First-principles data

Q: What does MACE-MPA-0 (machine-learned potential) give for Pb4GeSn3 (Amm2, no. 38)?
A: The cell volume V is 598.4 Å³ and the number of atoms in the cell is 16.

Q: What does DFT (r2SCAN) give for GeSiP2 (R3m)?
A: The cell volume V (hexagonal axes) is 264.0 Å³ and the number of formula units Z is 3.